Q: What does r2SCAN meta-GGA give for rhombohedral Cu₃Zn₂Al₃ (space group R3̄m, #166)?
A: The total spin moment is 0.00 μB per formula unit.

Task: estimate the PBEsol+U result for Eu3MgSe2Te2 (space group R3m) (remark: another spin order may be lower).
Answer: total spin moment 21.00 μB per formula unit

Q: What does BLYP give for spinel HgCr₂Se₄?
A: The total spin moment is 6.00 μB per formula unit.

Q: What does vdW-DF-cx give for monoclinic RbLiSnO₂ (space group C2/m, #12)?
A: The total spin moment is 0.00 μB per formula unit.

Q: What does r2SCAN+rVV10 give for hexagonal GdIrIn (space group P6̄2m, #189)?
A: The total spin moment is 0.00 μB per formula unit.

Task: estimate the r2SCAN meta-GGA result for orthorhombic Li₂MnFeAs₂O₈ (space group Pmc2₁, #26) (remark: not the ground state).
Answer: total spin moment 9.00 μB per formula unit

Q: What does r2SCAN meta-GGA give for triclinic Sr₃CaSi₂S₈ (space group P1, #1)?
A: The total spin moment is 0.00 μB per formula unit.

Q: What does HSE06 hybrid DFT give for orthorhombic KNaTe (space group Pnma, #62)?
A: The total spin moment is 0.00 μB per formula unit.

Q: What does r2SCAN meta-GGA give for orthorhombic Ni₂Cu (space group Pmmn, #59) (remark: the magnetic order is undecided)?
A: The total spin moment is 0.00 μB per formula unit.

Q: What does r2SCAN+rVV10 give for Pd3Tl2Bi (space group P6/mmm)?
A: The total spin moment is 0.00 μB per formula unit.

Task: estimate the r2SCAN meta-GGA result for trigonal Sr₃WCr₂MnCu₂ (space group P3̄m1, #164).
Answer: total spin moment 0.04 μB per formula unit

Q: What does r2SCAN meta-GGA give for GaSbO4 (space group Cmmm)?
A: The total spin moment is 0.00 μB per formula unit.

Task: estimate the r2SCAN meta-GGA result for tetragonal Mn₂Co₄SnSb (space group P4/mmm, #123).
Answer: total spin moment 11.02 μB per formula unit

Task: estimate the DFT (PBEsol) result for rhombohedral CoPd (space group R3̄m, #166).
Answer: total spin moment 2.18 μB per formula unit

Q: What does r2SCAN meta-GGA give for monoclinic MgTi₅O₁₀ (space group P2₁/m, #11) (remark: the magnetic order is undecided)?
A: The total spin moment is 2.00 μB per formula unit.

Q: What does r2SCAN meta-GGA give for rhombohedral Mn₂AlCr₃S₈ (space group R3̄m, #166)?
A: The total spin moment is 0.00 μB per formula unit.

Task: estimate the r2SCAN meta-GGA result for NaTaWN4 (space group Pmn21).
Answer: total spin moment 0.00 μB per formula unit

Q: What does DFT (PBEsol) give for RuPd2Au6 (space group Immm) (remark: doubtful; another spin order may be lower)?
A: The total spin moment is 2.11 μB per formula unit.

Q: What does PBEsol+SOC give for TiCo3 (space group P63/mmc)?
A: The total spin moment is 2.73 μB per formula unit.

Q: What does r2SCAN meta-GGA give for monoclinic HfFeAlH (space group C2/m, #12)?
A: The total spin moment is 0.00 μB per formula unit.

Q: What does HSE06 hybrid DFT give for trigonal Cs₉AlTe₂F₈ (space group P3̄m1, #164)?
A: The total spin moment is 0.00 μB per formula unit.

Task: estimate the r2SCAN+rVV10 result for orthorhombic BaSrCuS₃ (space group Cmcm, #63).
Answer: total spin moment 0.00 μB per formula unit

Q: What does r2SCAN meta-GGA give for orthorhombic CrNbHfN₃ (space group Imm2, #44) (remark: another spin order may be lower)?
A: The total spin moment is 2.38 μB per formula unit.

Q: What does r2SCAN meta-GGA give for tetragonal Ag₂TiF₆ (space group P4₂/mnm, #136)?
A: The total spin moment is 0.00 μB per formula unit.

Task: estimate the r2SCAN meta-GGA result for monoclinic Na₂HgGeO₄ (space group C2/c, #15).
Answer: total spin moment 0.00 μB per formula unit

Task: estimate the r2SCAN meta-GGA result for LiSrFeAs2 (space group Cccm).
Answer: total spin moment 0.00 μB per formula unit

Task: estimate the r2SCAN+rVV10 result for triclinic C₂₀H₂₀Cu₅N₆O₁₄ (space group P1̄, #2).
Answer: total spin moment 1.00 μB per formula unit

Q: What does DFT (PBE) give for triclinic HoLu(BO₃)₂ (space group P1̄, #2) (remark: 4f moments left out)?
A: The total spin moment is 0.00 μB per formula unit.

Q: What does r2SCAN+U give for rhombohedral Ni(NO₃)₂ (space group R3̄, #148)?
A: The total spin moment is 2.00 μB per formula unit.

Q: What does PBE+U give for Cs2NiGe2O6 (space group C2221) (remark: another spin order may be lower)?
A: The total spin moment is 2.00 μB per formula unit.

Q: What does r2SCAN meta-GGA give for cubic Ba₂RuTlO₆ (space group Fm3̄m, #225) (remark: not the ground state)?
A: The total spin moment is 3.0 μB per formula unit.

Task: estimate the r2SCAN meta-GGA result for Nb2InSn (space group Imm2).
Answer: total spin moment 0.00 μB per formula unit